First-principles data

Q: What does hybrid DFT (HSE06) give for YRhC$_{2}$ (space group Amm2) (under uniaxial strain of +1% in the [010] direction)?
A: The minimum optical phonon frequency ω$_{min}$ at the Γ point (imaginary modes negative) is 150.0 cm⁻¹.

Q: What does DFT (r2SCAN) give for CaIn$_{2}$I$_{4}$ (space group Pnma)?
A: The bulk elastic modulus is 13 GPa.

Q: What does DFT (r2SCAN) give for BaSrAuIn (space group Amm2)?
A: The number of 5p electrons per barium atom in filled states is 6.0, the centre of gravity of the occupied Ba 5p states with respect to the Fermi energy is -14.16 eV, the number of 5d electrons per gold atom in filled states is 9.8, the centre of gravity of the occupied Au 5d states with respect to the Fermi energy is -4.51 eV, the number of 5s electrons per indium atom in filled states is 1.7 and the centre of gravity of the occupied In 5s states with respect to the Fermi energy is -5.29 eV.

Q: What does hybrid DFT (HSE06) give for B substituting for Si at the Pt$_{2}$Si(001)/Si(001) interface (1.69 x 10^14 cm^-2) (remark: the contact is strongly strained; the reference site may not be converged; an idealized interface; the same calculation in r2SCAN failed its lab check)?
A: The E$_{seg}$ (from bulk Si) is -0.57 eV, the segregation energy from bulk Pt$_{2}$Si is -1.28 eV and the partitioning energy (bulk Pt$_{2}$Si minus bulk Si) is 0.72 eV.

Q: What does r²SCAN with HSE06's shift give for amorphous germanium-tellurium-selenium (43 at.% Ge, 21 at.% Te and 36 at.% Se) (remark: a learned potential made the glass)?
A: The optical constant n at 1550 nm is 3.615.

Q: What does r²SCAN with HSE06 band edges give for the point defect $\mathrm{Al_{Si}}$ in Ca$_{4}$SiN$_{4}$ (space group P2$_{1}$/c) (at the allowed chemical potentials that minimize its formation energy) (remark: further charges may be stable)?
A: The E$_{f}$(q = +2, E$_{F}$ = E$_{VBM}$) is 0.70 eV, the E$_{f}$(q = +1, E$_{F}$ = E$_{VBM}$) is 1.02 eV, the E$_{f}$(q = 0, E$_{F}$ = E$_{VBM}$) is 1.19 eV and the E$_{f}$(q = -1, E$_{F}$ = E$_{VBM}$) is 1.92 eV.

Q: What does r²SCAN+U give for La$_{2}$CoO$_{5}$ (space group P1)?
A: The average volume per atom is 15.3 Å3/atom.

Q: What does DFT (PBEsol) give for MoN$_{2}$ (space group P6$_{3}$/mmc) (under uniaxial strain of -2.4% in the [11$\bar{2}$0] direction) (remark: without LO-TO splitting)?
A: The highest-frequency Γ mode without LO–TO splitting is 1149 cm⁻¹.

Task: estimate the r²SCAN with HSE06 band edges result for the point defect $\mathrm{Mn_{Sr}}$ in Sr$_{2}$O(CN$_{2}$) (space group R$\bar{3}$m).
Answer: ε(2−/3−) − E$_{v}$ 4.77 eV and E$_{c}$ − ε(2−/3−) 0.14 eV

Q: What does DFT (PBEsol) give for ordered K$_{0.5}$Na$_{0.5}$TaO$_{3}$ (space group Amm2) (under 5 GPa)?
A: The average volume per atom is 12.2 Å3/atom.

Q: What does r²SCAN shifted to the HSE06 gap give for SrLuCuSe2S (space group Cmcm)?
A: The n$_{∞}$ is 2.53, the electronic dielectric constant is 6.39, the real refractive index (589 nm) is 2.69, the double refraction at long wavelengths is 0.058, the birefringence at a wavelength of 589 nm is 0.067 and the direct absorption edge (α = 1 μm⁻¹) is 2.81 eV.

Task: estimate the r²SCAN+rVV10 result for Zn$_{2}$OTe (space group I$\bar{4}$2d).
Answer: theoretical direct band gap 0.92 eV